Computed values

1. Ni3Co3Nb2 in C222: MS0 DOS near E_F (about ±0.4 eV) 0.544 states/eV per atom, spin polarization near the Fermi level -24.76 %, max. atomic spin moment m_s 1.590 μB
2. GaMgCr4 in P4/nmm: r2SCAN meta-GGA (remark: not the ground state; doubtful: the cells may be in different spin or electronic states, so their differences needn't come from the stated change) DOS near E_F (about ±0.4 eV) 0.435 states/eV per atom, VRH shear modulus G 84.05 GPa, E_VRH 199.2 GPa, elastic modulus C11 230.1 GPa, elastic modulus C12 66.17 GPa, elastic modulus C13 61.53 GPa
3. Al5Mo in R32: r2SCAN meta-GGA DOS near E_F (about ±0.4 eV) 0.248 states/eV per atom
4. Pt2Hf2Se3Te5 in P1, Fe-on-Pt substitution (site 2 of 2), 1/4 substitution: rVV10 DOS near E_F (about ±0.4 eV) 0.369 states/eV per atom, spin polarization near the Fermi level -26.22 %, net spin magnetization integrated over the cell 1.393 μB, max. atomic spin moment m_s 1.485 μB
5. AuIn5Sb6 in C222, lattice fixed to that of In5GaSb6: DFT (PBEsol) DOS near E_F (about ±0.4 eV) 0.382 states/eV per atom
6. Rh9Nb2Sc in P4/mmm, Pt-on-Rh substitution (site 4 of 4), 11.1% Pt substitution: DFT (PBEsol) DOS near E_F (about ±0.4 eV) 0.725 states/eV per atom
7. AlCoRuNb in F-43m: SOGGA DOS near E_F (about ±0.4 eV) 0.628 states/eV per atom, spin polarization near the Fermi level 45.20 %, max. atomic spin moment m_s 0.821 μB
8. Cu3Au-type Ir3Nb, Bi-on-Ir substitution, 1/24 substitution: DFT (PBEsol) DOS near E_F (about ±0.4 eV) 0.426 states/eV per atom
9. CaAg2In5 in Immm: DFT (PBEsol) DOS near E_F (about ±0.4 eV) 0.318 states/eV per atom
10. BaMg6Ag4 in P-6m2: mBEEF DOS near E_F (about ±0.4 eV) 0.521 states/eV per atom
11. Sn3TaS4Se4 in P2/m, Br-on-Se substitution (next to 3 Sn), 1/8 substitution: HSE12s DOS near E_F (about ±0.4 eV) 0.238 states/eV per atom
12. NiAs-type TiSe, Sb-on-Ti substitution, 1/18 substitution: HSE06 hybrid DFT DOS near E_F (about ±0.4 eV) 0.442 states/eV per atom
13. Sn8PtHg3 in Pm-3m: DFT-LDA (remark: doubtful) DOS near E_F (about ±0.4 eV) 0.536 states/eV per atom
14. Ba2Ca2Hg4BiSb3 in Cm: N12 DOS near E_F (about ±0.4 eV) 0.360 states/eV per atom
15. Fe2TlTe3 in Cmcm: DFT (PBEsol) DOS near E_F (about ±0.4 eV) 0.779 states/eV per atom, spin polarization near the Fermi level -8.49 %, max. atomic spin moment m_s 1.720 μB
16. AlLa2Si in Pmc21, neutral Al antisite on the La site (7-fold site), periodic cell with 32 atoms: DFT-LDA DOS near E_F (about ±0.4 eV) 0.829 states/eV per atom
17. CaIrInGa2Al in Pmma, Zr substituting for Ca, 1 in 4: r2SCAN meta-GGA DOS near E_F (about ±0.4 eV) 0.204 states/eV per atom
18. HfCrC2 in I41/amd: DFT-LDA DOS near E_F (about ±0.4 eV) 0.707 states/eV per atom, spin polarization near the Fermi level 31.39 %, max. atomic spin moment m_s 0.838 μB
19. Ta2Hf2C3 in R3m: AM05 (remark: doubtful: the average over energy may be far from the value at the Fermi level itself, and can even change the other way) DOS near E_F (about ±0.4 eV) 0.429 states/eV per atom
20. Ga2ZnSc3 in P4/mmm, neutral Ga antisite on the Zn site, periodic cell with 24 atoms: MS-B86bl DOS near E_F (about ±0.4 eV) 0.541 states/eV per atom
21. Pd5AgSn3 in P63/mcm, neutral Pd vacancy (11-fold site), 36-atom cell: DFT (PBEsol) DOS near E_F (about ±0.4 eV) 0.361 states/eV per atom
22. TcCs2F6 in P-3m1: SCAN DOS near E_F (about ±0.4 eV) 0.934 states/eV per atom
23. Ni6Ti7 in R-3m: r2SCAN meta-GGA DOS near E_F (about ±0.4 eV) 1.153 states/eV per atom
24. Rh6CuAl5 in C2/m, neutral Rh-on-Al antisite (site 1 of 3), 36-atom cell: HSE06 hybrid DFT DOS near E_F (about ±0.4 eV) 0.238 states/eV per atom